DFT results

crystal; symmetry; method; remark; result
titanium nitride; -; DFT-r2SCAN; -; volume of the unit cell (Z = 4) 75.82 Å³
SrCrF4; C2/c; r2SCAN+U; -; "unit cell volume 352.3 Å³; number of atoms in the cell 24"
In3Al2N5; Imm2; DFT-r2SCAN; -; "cell volume V 265.8 Å³; number of formula units Z 2"
Tb3Cr3Te4; Pm; DFT-r2SCAN; -; unit cell volume (10 atoms) 290.3 Å³
Y3GaGe; Pnma; DFT-r2SCAN; -; "volume of the conventional unit cell 498.8 Å³; number of formula units Z 4; volume per atom 24.94 Å³"
Cd2ZnTe3; I-4m2; DFT-PBEsol; -; conventional cell volume (12 atoms) 385.1 Å³
C3H9ClSn; P21/m; rVV10; -; "unit-cell volume 319.5 Å³; number of formula units Z 2"
PrZn3MnN4; P1; DFT-r2SCAN; -; "cell volume 335.1 Å³; number of formula units Z 3"
calcium hexafluorozirconate; R-3; r2SCAN+rVV10; -; "cell volume V (hexagonal axes) 381.1 Å³; number of formula units Z 3"
Na2Ag2Br3Cl; P4/mmm; DFT-PBEsol; -; "cell volume V (8 atoms) 186.0 Å³; volume per atom 23.25 Å³"
Au2CuSn; P-6m2; PET-OMat-S (machine-learned potential); doubtful: it relaxed to a cell whose proportions differ from the given one's by over 8%; unit-cell volume (Z = 1) 82.23 Å³
PtCdPb; F-43m; MACE-MPA-0 (machine-learned potential); -; cell volume (Z = 4) 291.8 Å³